DFT results

orthorhombic Sc₂SnO₅ in Amm2, No. 38
functional: r2SCAN
maximum thickness-mode coupling k_t² for longitudinal bulk acoustic waves: 0.1 %
maximum longitudinal piezoelectric strain coefficient: 1.1 pC/N
e33,max: 0.19 C m⁻²
max. clamped-film piezoelectric constant e31,f: 0.16 C m⁻²
g33,max: 12.5 mV m/N
largest ratio of the squared effective piezoelectric coefficient e31,f to the absolute permittivity: 0.3 GPa